First-principles data

With r²SCAN+rVV10, we obtain for monoclinic MnGeBr4 [C2/m, #12] an average nearest-neighbor distance at the 3-coordinate Br site of 2.746 angstrom.